SevenNet-0 (machine-learned potential) predicts that 2H-YCuO2 has a volume of the unit cell of 126.1 Å³ and a number of atoms in the cell of 8.
PBEsol+D3(BJ) gives CdAlSbSe [#160] a cell volume V (hexagonal axes, Z = 3) of 330.2 Å³.
r2SCAN+rVV10 gives Sr3CoC3P2N [#6] a cell volume V of 410.3 Å³ and a number of atoms in the cell of 20.
r²SCAN predicts that rhombohedral antimony [#166] has a volume of the unit cell (hexagonal axes) of 190.4 Å³ and a number of atoms in the cell of 6.
EAM (force field) predicts that B33 ZrNi (remark: doubtful: it relaxed to a cell whose proportions differ from the given one's by over 8%) has a conventional cell volume of 126.7 Å³ and a number of formula units Z of 4.
r2SCAN+D3(BJ) gives ordered Mg0.6Zn0.4Se [#119] a unit cell volume (20 atoms) of 488.6 Å³.
r²SCAN gives LiZrIn2 [#65] a conventional cell volume (Z = 2) of 170.8 Å³.
r²SCAN gives LuScAl2O6 [#73] a unit-cell volume (160 atoms) of 1723 Å³.
r2SCAN+rVV10 predicts that Rb2CdSi4S10 [#82] has a unit-cell volume (34 atoms) of 948.3 Å³.
PET-OMat-S (machine-learned potential) gives AlB2-type yttrium diboride a conventional cell volume of 36.27 Å³ and a number of atoms in the cell of 3.
r²SCAN predicts that SiCP2 [#10] has a volume of the unit cell (Z = 2) of 110.7 Å³.
MACE-MPA-0 (machine-learned potential) gives TiNb3C2N2 [P-6m2] a volume of the conventional unit cell (Z = 1) of 86.34 Å³.
r²SCAN gives Hf10Ga6C [#162] a cell volume (17 atoms) of 312.6 Å³.
TM predicts that Zn3As2 [R-3c] has a unit cell volume (hexagonal axes) of 533.2 Å³ and a number of formula units Z of 6.
EAM (force field) gives Pd2Au2Ag3 [#12] a unit cell volume of 226.1 Å³, a number of formula units Z of 2 and a volume per atom of 16.15 Å³.
r²SCAN predicts that SrCa2Al [#99] has a cell volume (Z = 1) of 147.6 Å³.
GGA-PBEsol gives Co3PtNi3 [#160] a unit-cell volume (hexagonal axes, Z = 3) of 237.3 Å³.
r²SCAN gives CrMn [#74] a unit-cell volume of 114.0 Å³ and a number of formula units Z of 4.
r²SCAN predicts that Al3P2As [#156] has a unit-cell volume of 127.5 Å³ and a number of atoms in the cell of 6.
r²SCAN gives Zn6TeS5 [#157] a unit cell volume of 250.8 Å³ and a number of atoms in the cell of 12.
r²SCAN gives ZrHf4N5 [#87] a unit cell volume of 232.0 Å³, a number of formula units Z of 2 and a volume per atom of 11.60 Å³.
PET-MAD-S 1.6 (machine-learned potential) predicts that Cs2AgBiBr6 (cesium silver bismuth bromide) [#225] has a unit cell volume (40 atoms) of 1456 Å³.
r²SCAN gives cubic calcium zirconate a volume of the unit cell of 69.63 Å³ and a number of atoms in the cell of 5.
PBE0 gives Pb7Bi4Se13 [#12] a unit-cell volume of 1430 Å³ and a number of atoms in the cell of 48.
SOGGA11 gives Pt2CoPdNi4Si4 [#38] a volume of the unit cell (24 atoms) of 309.0 Å³.
GGA-PBEsol predicts that InGa2B2Sb5 [#160] has a conventional cell volume (hexagonal axes) of 753.4 Å³, a number of atoms in the cell of 30 and a volume per atom of 25.11 Å³.
HSEsol gives BaAu2S2 [#141] a cell volume (20 atoms) of 523.2 Å³ and a volume per atom of 26.16 Å³.
GGA-PBE gives Dy3Re2B10 [#10] a cell volume V of 161.8 Å³ and a number of formula units Z of 1.
r²SCAN predicts that BaBe2Si2O7 [#42] has a volume of the conventional unit cell of 535.7 Å³, a number of formula units Z of 4 and a volume per atom of 11.16 Å³.
r²SCAN predicts that Pt4GaSi [#123] has a conventional cell volume (6 atoms) of 95.00 Å³.
GGA-PBEsol predicts that MgCo3O4 [#6] has a cell volume (Z = 1) of 88.32 Å³.
r2SCAN+rVV10 predicts that Sc2PdSb2 [#160] has a conventional cell volume (hexagonal axes) of 689.7 Å³ and a number of atoms in the cell of 30.